AmCl3 (americium(III) chloride) [#176]; r²SCAN; unit cell volume (8 atoms) 202.6 Å³
NaLi2MgAlS4 [#4]; r2SCANh; unit cell volume 378.5 Å³; number of atoms in the cell 18
NiAu3 [#139]; rMS-RPBEl; unit cell volume (Z = 2) 124.0 Å³
SrNi5 [#147]; r²SCAN; unit cell volume (18 atoms) 318.8 Å³; volume per atom 17.71 Å³
Ti4WGa3 [#139]; r²SCAN; unit cell volume (Z = 2) 249.3 Å³
ordered Ta0.5Nb0.5N [#44]; GGA-PBE; unit cell volume 87.07 Å³; number of atoms in the cell 8; volume per atom 10.88 Å³
KSb2 [C2/m]; DFT-LDA; unit cell volume 426.3 Å³; number of formula units Z 4
MnAlO3 [#148]; SOGGA (remark: not the ground state); unit cell volume (hexagonal axes, Z = 6) 277.7 Å³
orthorhombic tridymite (silicon dioxide) [#20]; rigid-ion Morse (force field); unit cell volume (Z = 8) 365.4 Å³
Ca2CdZnS4 [#25]; GGA-PBEsol; unit cell volume (8 atoms) 206.4 Å³
Mg3Co2Cu [#65]; mBEEF; unit cell volume 165.8 Å³; number of atoms in the cell 12; volume per atom 13.82 Å³
rock-salt indium(III) arsenide [#225]; GGA-PBE; unit cell volume (8 atoms) 189.8 Å³; volume per atom 23.73 Å³
B2 CaCd [Pm-3m]; GGA-PBE; unit cell volume (Z = 1) 56.88 Å³
BaMn2Sb2 [#139]; r²SCAN; unit cell volume (10 atoms) 281.7 Å³
Ti2SnN [#194]; AM05; unit cell volume (Z = 2) 113.0 Å³
Cs3NaPb8O18 [#166]; r2SCAN+rVV10; unit cell volume (hexagonal axes, 90 atoms) 1857 Å³
Hf3Ge3N8 [#166]; SevenNet-0 (machine-learned potential); unit cell volume (hexagonal axes, Z = 3) 497.5 Å³
InGaAl2N4 [#156]; DFT-LDA; unit cell volume (8 atoms) 93.22 Å³
V2CrTi [#123]; DFT-LDA; unit cell volume 50.92 Å³; number of atoms in the cell 4
Ge3C [#115]; r²SCAN; unit cell volume (4 atoms) 67.91 Å³
LiCu2Ge [#225]; PET-OMAD-S (machine-learned potential); unit cell volume 195.5 Å³; number of formula units Z 4
Ta4TiCrFe2 [P4/mmm]; GGA-PBEsol; unit cell volume 117.1 Å³; number of formula units Z 1; volume per atom 14.64 Å³
Au5Sn [#189]; r²SCAN; unit cell volume (Z = 1) 110.5 Å³; volume per atom 18.42 Å³
PbCuAsS4 [#5]; GGA-PBEsol; unit cell volume (42 atoms) 943.6 Å³; volume per atom 22.47 Å³